First-principles data

1. ScZr3 (space group Pmm2): r²SCAN ε2 at 0.5 eV excluding the intraband (Drude) term 64, ε2 at 0.75 eV excluding the intraband (Drude) term 57, ε2 at 1 eV excluding the intraband (Drude) term 42, ε2 at 1.25 eV excluding the intraband (Drude) term 36, ε2 at 1.5 eV excluding the intraband (Drude) term 28, ε2 at 2 eV excluding the intraband (Drude) term 27
2. TaMoPt2 (space group I4/mmm): r²SCAN ε2 at 0.5 eV excluding the intraband (Drude) term 29, ε2 at 0.75 eV excluding the intraband (Drude) term 32, ε2 at 1 eV excluding the intraband (Drude) term 39, ε2 at 1.25 eV excluding the intraband (Drude) term 54, ε2 at 1.5 eV excluding the intraband (Drude) term 44, ε2 at 2 eV excluding the intraband (Drude) term 34
3. Ti3TaSn2 (space group Cmmm): r²SCAN ε2 at 0.5 eV excluding the intraband (Drude) term 49, ε2 at 0.75 eV excluding the intraband (Drude) term 39, ε2 at 1 eV excluding the intraband (Drude) term 35, ε2 at 1.25 eV excluding the intraband (Drude) term 30, ε2 at 1.5 eV excluding the intraband (Drude) term 28, ε2 at 2 eV excluding the intraband (Drude) term 22
4. hexagonal Sn6Ta6Ca (space group P6/mmm, no. 191): r²SCAN ε2 at 3 eV excluding the intraband (Drude) term 14, ε2 at 5 eV excluding the intraband (Drude) term 13
5. tetragonal Pd2Ge (space group P4/nmm, no. 129): r²SCAN ε2 at 3 eV excluding the intraband (Drude) term 14, ε2 at 5 eV excluding the intraband (Drude) term 6.4
6. tetragonal In2La4O (space group I4/mmm, no. 139): r²SCAN ε2 at 3 eV excluding the intraband (Drude) term 7.9, ε2 at 5 eV excluding the intraband (Drude) term 7.6
7. TaAl2 (space group Pnma): r²SCAN ε2 at 3 eV excluding the intraband (Drude) term 18, ε2 at 5 eV excluding the intraband (Drude) term 12
8. MgIn2Sn5 (space group Imm2): r²SCAN ε2 at 0.5 eV excluding the intraband (Drude) term 250, ε2 at 0.75 eV excluding the intraband (Drude) term 119, ε2 at 1 eV excluding the intraband (Drude) term 74, ε2 at 1.25 eV excluding the intraband (Drude) term 59, ε2 at 1.5 eV excluding the intraband (Drude) term 42, ε2 at 2 eV excluding the intraband (Drude) term 21
9. orthorhombic W6Ta5Ti (space group Immm, no. 71): r²SCAN ε2 at 0.5 eV excluding the intraband (Drude) term 40, ε2 at 0.75 eV excluding the intraband (Drude) term 18, ε2 at 1 eV excluding the intraband (Drude) term 18, ε2 at 1.25 eV excluding the intraband (Drude) term 19, ε2 at 1.5 eV excluding the intraband (Drude) term 20, ε2 at 2 eV excluding the intraband (Drude) term 14
10. hexagonal ZnTi3N (space group P63/mmc, no. 194): r²SCAN ε2 at 3 eV excluding the intraband (Drude) term 14, ε2 at 5 eV excluding the intraband (Drude) term 6.5
11. Th7Ni3 (space group P63mc): r²SCAN ε2 at 3 eV excluding the intraband (Drude) term 13, ε2 at 5 eV excluding the intraband (Drude) term 7.3
12. PuAl2 (space group Fd-3m): r²SCAN ε2 at 3 eV excluding the intraband (Drude) term 18, ε2 at 5 eV excluding the intraband (Drude) term 8.9